Simulation summary

When FeTeMoO6 (P21212) is calculated with r2SCAN+rVV10 (remark: not the ground state), the largest atomic spin magnetic moment is 3.542 Bohr magnetons.
We ran r2SCAN with spin–orbit coupling on NbHBr$_6$ (P$\bar{1}$) and found that its energy separation of the spin-split valence bands is 0.00 meV, its valence-band spin-splitting constant is 0.00 eV Å, its energy separation of the spin-split conduction bands is 0.00 meV and its SOC-induced spin-splitting parameter α (conduction band) is 0.00 eV Å.
We ran r²SCAN on the Ba-Ni-Au compound Ba$_4$NiAu (C2/c) and found that its electric field gradient V$_{zz}$ at Ni is -5.86 ×10²¹ V/m², its Ni quadrupolar asymmetry parameter η$_Q$ is 0.56, its modulus of the nickel nuclear quadrupole coupling e²Qq/h is 23.0 MHz and its highest Ni NQR frequency is 12.1 MHz.
In experiments on Co2SiO4 (olivine, Pnma), the ordered moment is 3.86 μB (single crystal, for Co, 2.5 K, Co1 site (0,0,0), total moment, single-crystal neutron diffraction). We ran r2SCAN+U on γ-cobalt(II) orthosilicate (remark: the magnetic order is undecided) and found that its site magnetic moment (max.) is 2.62 Bohr magnetons, its magnetisation μ$_{0M}$ is 1.03 T and its lowest energy among non-FM spin configurations, referenced to FM is 0.0 meV per magnetic atom.
When GeSiO$_4$ (Cmmm) (temperature: 300, mass of: Si, mass: 72.6) is calculated with Boltzmann equation in the hybrid HSE06, with Si's mass set to 72.6, the HSE06 Boltzmann-transport mean phonon thermal conductivity at room temperature with mass substitution on one element is 50.90 W/m·K, the lattice thermal conductivity along the most conductive direction at room temperature from the Boltzmann transport equation (HSE06, atomic mass of one element changed) is 66.86 W/m·K, the phonon thermal conductivity κ$_{ph}$ in the lowest-κ direction at room temperature, from the Boltzmann equation with the HSE06 hybrid functional and a modified mass for one element is 39.05 W/m·K, the ratio of maximum to minimum directional lattice thermal conductivity at room temperature from the Boltzmann transport equation with HSE06 and a modified atomic mass for one element is 1.71, the average κ$_L$ without isotope scattering at room temperature (HSE06 BTE, one element's mass modified) is 52.82 W/m·K and the average phonon linewidth-to-frequency ratio at room temperature from the HSE06 Boltzmann transport equation with the mass of one element altered is 0.77 %.
We ran r²SCAN on AlHf$_4$N$_3$ (aluminum hafnium nitride) (P6$_3$/mmc) and found that its mass density is 11.96 g cm⁻³, its energy above the convex hull of competing phases is 20 meV per atom, its E$_{coh}$ per atom is 7.02 eV atom⁻¹ and its density of states at the Fermi energy is 0.23 per eV per atom.
When Ba$_2$SiO$_2$S$_2$ (P2$_1$/m) is calculated with r²SCAN, the electron DOS mass m$_{de}$ is 0.80 m0, the electron effective density of states (Nc) at room temperature is 1.8e+19 per cm³, the energy distance from the lowest conduction band to the next is 0.74 eV, the hole effective mass is 1.5 m0, the m$_h$* (DOS) is 3.1 m0 and the valence band effective density of states N$_v$ at room temperature is 1.4e+20 per cm³.
When Al0.375Ga0.625P0.625Sb0.375/MgS0.625Se0.375 on AlAs(110) is calculated with HSE06 with spin–orbit coupling, the valence band offset (Al$_{0.375}$Ga$_{0.625}$P$_{0.625}$Sb$_{0.375}$ relative to MgS$_{0.625}$Se$_{0.375}$) is 2.351 eV, the calculated band gap E$_g$ of Al$_{0.375}$Ga$_{0.625}$P$_{0.625}$Sb$_{0.375}$ is 1.444 eV and the calculated band gap E$_g$ of MgS$_{0.625}$Se$_{0.375}$ is 3.942 eV.
We ran HSE on CsRb$_2$CdF$_6$ (cesium rubidium cadmium fluoride) (P$\bar{1}$) and found that its calculated direct band gap is 0.42 eV.
We ran SevenNet-l3i5 (machine-learned potential) on Be2Si2NAs3 (C2) and found that its atomic volume is 15.9 A^3/atom.
When Cs$_3$NbF$_6$ (cesium niobium fluoride) (P$\bar{1}$) is calculated with r²SCAN, the mean atoms-in-molecules (AIM) charge on Cs is 0.92 e, the mean atoms-in-molecules (AIM) charge on Nb is 2.19 e and the mean atoms-in-molecules (AIM) charge on F is -0.82 e.
We ran r²SCAN on the Fe-Co-Pt compound Fe$_4$CoPt$_3$ (I4/mmm) and found that its lightness in the CIE L*a*b* color space is 81, its a* is -1, its CIE 1976 b* coordinate is 0.00 and its CIELAB chroma C* is 1.
We ran r2SCAN+rVV10 on AgBi$_2$SbS$_6$ (R3) and found that its average Bader volume of Ag is 21.8 Å3, its average Bader volume of Bi is 23.2 Å3, its average Bader volume of Sb is 15.4 Å3 and its average Bader volume of S is 26.4 Å3.
We ran r²SCAN on the Hf-Co compound Hf$_4$Co (I4/m) and found that its maximum ρλ over the transport axes is 17.0 ×10⁻¹⁶ Ω m² and its spin polarisation of the current is 8 %.
When Ba$_2$GaUO$_6$ (barium gallium uranium oxide) (Fm$\bar{3}$m) is calculated with HSE, the highest U on-site moment magnitude within atom-centered spheres is 0.87 Bohr magnetons.
We ran r²SCAN on LiCr$_5$S$_8$ (lithium chromium sulfide) (Cm) and found that its atomic volume is 18.8 A^3/atom.
When the (10$\bar{1}$1) face of NiAs-type chromium(II) selenide (outermost layer a half-occupied layer of Cr, subsurface Se) is calculated with r²SCAN, the work function φ is 4.02 eV.
We ran GGA-PBEsol on Ca2Cu3Sn (R-3m) (on the lattice of Ca2Pt3Sn) and found that its electron-phonon resistivity at 300 K is 22.6 uOhm cm.
When the Sr-Tl-Pb compound Sr$_4$Tl$_3$Pb (I4/mmm) is calculated with r²SCAN, the calculated band gap is 0.00 eV.
We ran HSE on the Hf-Fe-Ir-In compound HfFeIrIn (F$\bar{4}$3m) (remark: doubtful) and found that its calculated band gap is 0.84 eV.
We ran r²SCAN on Mg2Pb2SnS5 (R3m) (at 4 GPa) (remark: without LO-TO splitting) and found that its highest phonon wavenumber at q = 0 (without LO–TO splitting) is 343 cm⁻¹.
We ran r²SCAN on Ca3Pd4Sn4 (Immm) and found that its mean atoms-in-molecules (AIM) charge on Ca is 1.42 e, its mean atoms-in-molecules (AIM) charge on Pd is -0.86 e and its mean atoms-in-molecules (AIM) charge on Sn is -0.21 e.
When the (001) face of AgVOF$_4$ (P2$_1$/c) (outermost layer F, subsurface F) is calculated with r²SCAN, the occupied surface-state energy referenced to the valence band top is 0.14 eV and the isotropic surface stress f (tensile positive) is -0.1 N/m.
We ran r2SCAN+rVV10 and r2SCAN on Sr2SnSeS3 (Ama2) and found that its Fröhlich coupling constant α for electrons is 1.65, its polaronic binding energy of a conduction electron is 45 meV, its electron polaron effective mass is 0.60 m0, its Fröhlich polaron coupling constant for holes is 3.36, its stabilisation energy of the hole polaron is 93 meV and its effective mass of the hole polaron is 4.1 m0.